At the a learned potential, harmonic, on a structure that the potential relaxed and DFT didn't level, CsNO3 (space group Pmmn) shows a MLIP ratio of the top to the bottom of the first phonon gap (1 if gapless) of 4.08, a vibrational zero-point energy calculated with a machine learning force field of 87.7 meV per atom and a vibrational entropy at 298 K from a machine-learning potential of 141.0 J/(mol K). Experiment gives CsNO3 (P31) a standard entropy of 155.2 J/(mol K) (298 K). At the r²SCAN level, As2LaNi5 (space group Immm, No. 71) shows a formation energy relative to the convex hull of 95 meV per atom, an E_coh of 4.61 eV per atom, a density of states at the Fermi level of 0.77 per eV per atom, a bare electronic specific heat coefficient γ of 14.40 mJ/(mol K²) and a density of 8.27 g/cm³. According to r²SCAN+rVV10, harmonic, Al2GaTe3 (space group C2/m, No. 12) has an upper-to-lower edge frequency ratio of the lowest phonon band gap (r2SCAN, 1 if no gap) of 1.25, a r2SCAN ZPE of 31.3 meV per atom and a DFT (r2SCAN) vibrational entropy at T = 298 K of 222.6 J/(mol K). At the r²SCAN+rVV10 level, Mn3SbTe3 (space group P63/m) shows a vibrational entropy S_vib at T = 50 K of 49.7 J/(mol K), a vibrational entropy S_vib at T = 100 K of 125.3 J/(mol K), a vibrational entropy S_vib at T = 200 K of 230.3 J/(mol K), a vibrational entropy S_vib at T = 298 K of 296.1 J/(mol K), a vibrational entropy S_vib at T = 600 K of 416.5 J/(mol K) and a vibrational entropy S_vib at T = 1000 K of 505.4 J/(mol K). According to r²SCAN, Ca2Rh4Ga3Ge (space group P-4m2) has a formation energy relative to the convex hull of 51 meV per atom, an E_coh of 4.59 eV per atom, a density of states at the Fermi level of 0.38 per eV per atom, a bare electronic specific heat coefficient γ of 8.9 mJ/(mol K²) and a density of 7.11 g/cm³. According to r²SCAN, BiPd3Sb (space group C2/m, No. 12) has a formation energy relative to the convex hull of 83 meV per atom, an E_coh of 3.73 eV per atom, a density of states at the Fermi level of 0.40 per eV per atom, a bare electronic specific heat coefficient γ of 4.70 mJ/(mol K²), a density of 11.02 g/cm³ and a SOC-corrected formation energy of -0.272 eV per atom. According to r²SCAN, CoPt2 (space group Cmcm, No. 63) has a formation energy relative to the convex hull of 114 meV per atom, an E_coh of 5.40 eV per atom, a density of states at the Fermi level of 0.95 per eV per atom, a bare electronic specific heat coefficient γ of 6.72 mJ/(mol K²), a density of 17.53 g/cm³ and a SOC-corrected formation energy of -0.025 eV per atom. According to PBEsol+DMFT, atokite (Pd3Sn) (-1.5% biaxial strain in the (111) plane) has an electronic heat capacity coefficient of 1.484 mJ/(mol K²). At the r²SCAN level, In6Si4Y11 (space group I4/mmm, No. 139) shows a formation energy relative to the convex hull of 0.0 meV per atom, an E_coh of 4.48 eV per atom, a density of states at the Fermi level of 0.44 per eV per atom, a bare electronic specific heat coefficient γ of 21.6 mJ/(mol K²) and a density of 5.52 g/cm³. According to r²SCAN, rocksaline MgMoN2 (at 3 GPa) has a softest optical mode frequency at q = 0 (negative if unstable) of 127.6 cm-1, a direction-averaged CLTE at room temperature of 5.059 ×10⁻⁶ K⁻¹, an α_⊥c(300 K) of 4.846 ×10⁻⁶ K⁻¹, a linear thermal expansivity along c at room temperature of 5.484 ×10⁻⁶ K⁻¹, a Grüneisen constant γ at room temperature of 1.463 and a molar heat capacity at constant pressure and 300 K of 66.96 J/(mol K). At the PBEsol+DMFT level, C4CrO4V7 (space group Cm, No. 8) shows an electronic heat capacity coefficient of 35.04 mJ/(mol K²). At the r²SCAN+rVV10 level, Co3PtSe8 (space group C2/m, No. 12) shows a formation energy relative to the convex hull of 49 meV per atom, an E_coh of 3.89 eV per atom, a density of states at the Fermi level of 0.52 per eV per atom, a bare electronic specific heat coefficient γ of 14.5 mJ/(mol K²), a density of 7.55 g/cm³ and a SOC-corrected formation energy of -0.334 eV per atom.